{"compound": "MgCa2Ba", "system": "slab cut parallel to the (110) plane, about 12 Å thick (on the ordered crystal's own axes), with La for the outermost Ca", "method": "HSEsol", "theoretical band gap [eV]": 0.00}
{"compound": "Rb3NiO2", "space_group": "P42/mnm", "system": "spins alternating (001) planes", "method": "MS-B86bl", "theoretical band gap [eV]": 0.88}
{"compound": "Y5GeSe4", "space_group": "Immm, orthorhombic", "method": "r2SCAN", "theoretical band gap [eV]": 0.00}
{"compound": "ZrHf3Se8", "space_group": "P-3m1, trigonal", "method": "HSE06", "theoretical band gap [eV]": 1.07}
{"compound": "CsRb2CoCl5", "space_group": "I4/mcm", "method": "HSE06", "theoretical band gap [eV]": 4.66}
{"compound": "K2Co(HPO3)2·2H2O", "space_group": "C2/m, monoclinic", "method": "HSE06", "theoretical band gap [eV]": 5.01}
{"compound": "Sc4TeSe5", "space_group": "C2, monoclinic", "method": "evGW0@PBEsol", "theoretical band gap [eV]": 2.20}
{"compound": "K2MoI4O14", "space_group": "C2/c", "method": "HSE06", "theoretical band gap [eV]": 4.37}
{"compound": "Ga2CuO4", "space_group": "I41/amd, tetragonal", "method": "r2SCAN+U", "theoretical band gap [eV]": 1.53, "experiment": "Ga2CuO4 (amorphous): optical gap = 3.59 eV (film, as-deposited by RF sputtering, not crystallized, Tauc plot)"}
{"compound": "Sn3NpLi2Se6", "space_group": "C2/m, monoclinic", "method": "r2SCAN+rVV10", "theoretical band gap [eV]": 0.61}
{"compound": "VBaSbO6", "space_group": "P-31c, trigonal", "method": "r2SCAN", "theoretical band gap [eV]": 1.99}
{"compound": "AlCrNb", "space_group": "Amm2, orthorhombic", "method": "HSE06", "theoretical band gap [eV]": 0.00}